With r2SCAN meta-GGA, we obtain for Y2Au12Si7 in P-3, no. 147 a states at the Fermi level of 0.29 per eV per atom.

With r2SCAN meta-GGA, we obtain for CaMnSn in P4/nmm, no. 129 an electrons per atom (filled shells, Mn 3d) of 5.5, a band centre from the valence band top (filled shells, Mn 3d) of -3.57 eV, an electrons per atom (filled shells, Sn 5s) of 1.6, a band centre from the valence band top (filled shells, Sn 5s) of -7.55 eV, an electrons per atom (filled shells, Sn 5p) of 4.1 and a band centre from the valence band top (filled shells, Sn 5p) of -2.14 eV.

Calculations on Y on Dy's site in Dy2O3 in Ia-3 (site 8a at 0 0 0, in the growth that favours it most) with r²SCAN with HSE06 band edges yield a formation energy with Fermi level in mid gap of -0.06 eV.

With r2SCAN meta-GGA, we obtain for MgCdSe2 in C2/m, no. 12 a volume of 21.8 Å³ per atom.